Simulation summary

r²SCAN run on Ba5Si3F in I4/mcm finished: E_hull = 19 meV atom⁻¹, cohesive energy per atom = 3.87 eV/atom, electronic DOS g(EF) = 0.63 per eV per atom, γ_bare = 13.23 mJ/(mol K²), ρ = 4.41 g cm⁻³
r²SCAN run on Ti₂NbZnN in P4/mmm finished: E_hull = 115 meV atom⁻¹, cohesive energy per atom = 5.25 eV/atom, electronic DOS g(EF) = 0.28 per eV per atom, γ_bare = 3.25 mJ/(mol K²), ρ = 6.32 g cm⁻³
r2SCAN+rVV10 run on FrCuCrTe3 in P21/m finished: E_hull = 9 meV atom⁻¹, electronic DOS g(EF) = 0.26 per eV per atom, γ_bare = 3.60 mJ/(mol K²), ρ = 6.36 g cm⁻³, formation energy with SOC = -0.576 eV/atom
r²SCAN run on Ti₄Ir₃Pd in Pmma finished: E_hull = 37 meV atom⁻¹, cohesive energy per atom = 6.36 eV/atom, electronic DOS g(EF) = 0.83 per eV per atom, γ_bare = 15.76 mJ/(mol K²), ρ = 12.07 g cm⁻³, formation energy with SOC = -0.827 eV/atom
r²SCAN run on Ni6PdPt in P4/mmm finished: E_hull = 21 meV atom⁻¹, cohesive energy per atom = 4.74 eV/atom, electronic DOS g(EF) = 1.24 per eV per atom, γ_bare = 23.44 mJ/(mol K²), ρ = 11.49 g cm⁻³, formation energy with SOC = -0.026 eV/atom
r²SCAN run on Zr₃IrPd₂ in Cmmm finished: E_hull = 85 meV atom⁻¹, cohesive energy per atom = 6.12 eV/atom, electronic DOS g(EF) = 0.91 per eV per atom, γ_bare = 12.84 mJ/(mol K²), ρ = 10.22 g cm⁻³, formation energy with SOC = -0.717 eV/atom
r²SCAN run on Pd₁₃Zn₃ in Amm2 finished: E_hull = 15 meV atom⁻¹, cohesive energy per atom = 3.87 eV/atom, electronic DOS g(EF) = 0.94 per eV per atom, γ_bare = 35.4 mJ/(mol K²), ρ = 11.21 g cm⁻³
r²SCAN run on MgRuP in P-62m finished: E_hull = 43 meV atom⁻¹, cohesive energy per atom = 4.45 eV/atom, electronic DOS g(EF) = 0.28 per eV per atom, γ_bare = 1.95 mJ/(mol K²), ρ = 6.12 g cm⁻³
r²SCAN run on LaSc4In5 in P4/mmm finished: E_hull = 42 meV atom⁻¹, cohesive energy per atom = 3.74 eV/atom, electronic DOS g(EF) = 0.55 per eV per atom, γ_bare = 13.0 mJ/(mol K²), ρ = 6.20 g cm⁻³
r²SCAN run on Pd₃HgH in Pm-3m finished: E_hull = 0.0 meV atom⁻¹, cohesive energy per atom = 3.22 eV/atom, electronic DOS g(EF) = 0.61 per eV per atom, γ_bare = 7.25 mJ/(mol K²), ρ = 12.95 g cm⁻³, formation energy with SOC = -0.210 eV/atom
r2SCAN+rVV10 run on YSb₂ in Pnma finished: E_hull = 59 meV atom⁻¹, cohesive energy per atom = 4.19 eV/atom, electronic DOS g(EF) = 0.55 per eV per atom, γ_bare = 3.87 mJ/(mol K²), ρ = 6.74 g cm⁻³, formation energy with SOC = -0.880 eV/atom
r²SCAN run on Ca₂PtIn in Amm2 finished: E_hull = 104 meV atom⁻¹, cohesive energy per atom = 3.78 eV/atom, electronic DOS g(EF) = 0.52 per eV per atom, γ_bare = 4.88 mJ/(mol K²), ρ = 6.05 g cm⁻³, formation energy with SOC = -0.698 eV/atom
r²SCAN run on Sc₃TeS in P2₁/m finished: E_hull = 94 meV atom⁻¹, cohesive energy per atom = 4.77 eV/atom, electronic DOS g(EF) = 0.65 per eV per atom, γ_bare = 7.65 mJ/(mol K²), ρ = 4.61 g cm⁻³, formation energy with SOC = -1.309 eV/atom
r²SCAN run on Tl₈Pb in I4/mmm finished: E_hull = 11 meV atom⁻¹, cohesive energy per atom = 2.16 eV/atom, electronic DOS g(EF) = 0.42 per eV per atom, γ_bare = 8.91 mJ/(mol K²), ρ = 11.23 g cm⁻³, formation energy with SOC = 0.005 eV/atom
r²SCAN run on Sr₂AgCuO₄ in P4/mmm finished: E_hull = 11 meV atom⁻¹, cohesive energy per atom = 4.53 eV/atom, electronic DOS g(EF) = 0.15 per eV per atom, γ_bare = 2.80 mJ/(mol K²), ρ = 6.10 g cm⁻³
r²SCAN run on Fe₂PtCu in Cmmm finished: E_hull = 66 meV atom⁻¹, cohesive energy per atom = 4.85 eV/atom, electronic DOS g(EF) = 0.50 per eV per atom, γ_bare = 4.76 mJ/(mol K²), ρ = 11.84 g cm⁻³, formation energy with SOC = -0.123 eV/atom
r²SCAN run on Y₆Zn₂Sb in Immm finished: E_hull = 88 meV atom⁻¹, cohesive energy per atom = 3.78 eV/atom, electronic DOS g(EF) = 0.60 per eV per atom, γ_bare = 12.78 mJ/(mol K²), ρ = 5.26 g cm⁻³, formation energy with SOC = -0.424 eV/atom
r²SCAN run on Ba₂IrN₂ in I4/mmm finished: E_hull = 33 meV atom⁻¹, cohesive energy per atom = 4.80 eV/atom, electronic DOS g(EF) = 0.59 per eV per atom, γ_bare = 7.00 mJ/(mol K²), ρ = 7.28 g cm⁻³, formation energy with SOC = -0.651 eV/atom
r²SCAN run on La₂PtCu₅ in Cmcm finished: E_hull = 59 meV atom⁻¹, cohesive energy per atom = 4.49 eV/atom, electronic DOS g(EF) = 0.50 per eV per atom, γ_bare = 9.36 mJ/(mol K²), ρ = 8.93 g cm⁻³, formation energy with SOC = -0.355 eV/atom
r2SCAN+rVV10 run on SrLaBi in P4/nmm finished: E_hull = 35 meV atom⁻¹, cohesive energy per atom = 3.83 eV/atom, electronic DOS g(EF) = 0.54 per eV per atom, γ_bare = 3.84 mJ/(mol K²), ρ = 6.68 g cm⁻³, formation energy with SOC = -0.901 eV/atom
r²SCAN run on NbAu in P4/mmm finished: E_hull = 50 meV atom⁻¹, cohesive energy per atom = 5.06 eV/atom, electronic DOS g(EF) = 0.75 per eV per atom, γ_bare = 3.52 mJ/(mol K²), ρ = 13.84 g cm⁻³, formation energy with SOC = -0.174 eV/atom
r²SCAN run on FeNiRhCu in F-43m finished: E_hull = 61 meV atom⁻¹, cohesive energy per atom = 4.74 eV/atom, electronic DOS g(EF) = 0.33 per eV per atom, γ_bare = 3.16 mJ/(mol K²), ρ = 9.61 g cm⁻³
r²SCAN run on MgTi5 in P-6m2 finished: E_hull = 73 meV atom⁻¹, cohesive energy per atom = 4.12 eV/atom, electronic DOS g(EF) = 0.73 per eV per atom, γ_bare = 10.38 mJ/(mol K²), ρ = 4.05 g cm⁻³
r²SCAN run on Sc₆MgAl₃ in P2₁/m finished: E_hull = 52 meV atom⁻¹, cohesive energy per atom = 3.96 eV/atom, electronic DOS g(EF) = 0.78 per eV per atom, γ_bare = 18.3 mJ/(mol K²), ρ = 2.95 g cm⁻³
r²SCAN run on Nb₂Ni₂Al in Cmmm finished: E_hull = 65 meV atom⁻¹, cohesive energy per atom = 5.48 eV/atom, electronic DOS g(EF) = 0.61 per eV per atom, γ_bare = 7.20 mJ/(mol K²), ρ = 7.71 g cm⁻³
r²SCAN run on Ca₄IrSb in C2/c finished: E_hull = 44 meV atom⁻¹, cohesive energy per atom = 3.68 eV/atom, electronic DOS g(EF) = 0.37 per eV per atom, γ_bare = 5.28 mJ/(mol K²), ρ = 4.38 g cm⁻³, formation energy with SOC = -0.672 eV/atom
r²SCAN run on SrCu₁₀In in Pmmm finished: E_hull = 95 meV atom⁻¹, cohesive energy per atom = 3.60 eV/atom, electronic DOS g(EF) = 0.34 per eV per atom, γ_bare = 9.5 mJ/(mol K²), ρ = 7.88 g cm⁻³
r²SCAN run on DyHg₃ in P6₃/mmc (remark: 4f levels left out) finished: E_hull = 0.0 meV atom⁻¹, electronic DOS g(EF) = 0.45 per eV per atom, γ_bare = 4.24 mJ/(mol K²), ρ = 13.7 g cm⁻³, formation energy with SOC = -0.452 eV/atom
r2SCAN+rVV10 run on LaRhBi₂ in C2/c finished: E_hull = 50 meV atom⁻¹, cohesive energy per atom = 4.49 eV/atom, electronic DOS g(EF) = 0.59 per eV per atom, γ_bare = 5.52 mJ/(mol K²), ρ = 10.29 g cm⁻³, formation energy with SOC = -0.670 eV/atom
r²SCAN run on AgMnSe2 in P3m1 finished: E_hull = 36 meV atom⁻¹, cohesive energy per atom = 3.29 eV/atom, electronic DOS g(EF) = 0.40 per eV per atom, γ_bare = 3.72 mJ/(mol K²), ρ = 6.12 g cm⁻³
r²SCAN run on SrCa₂Cu₉ in R-3m finished: E_hull = 41 meV atom⁻¹, cohesive energy per atom = 3.48 eV/atom, electronic DOS g(EF) = 0.41 per eV per atom, γ_bare = 11.6 mJ/(mol K²), ρ = 6.27 g cm⁻³
r²SCAN run on Mg₄Ir in I4/m finished: E_hull = 83 meV atom⁻¹, cohesive energy per atom = 3.01 eV/atom, electronic DOS g(EF) = 0.35 per eV per atom, γ_bare = 4.10 mJ/(mol K²), ρ = 5.40 g cm⁻³, formation energy with SOC = -0.204 eV/atom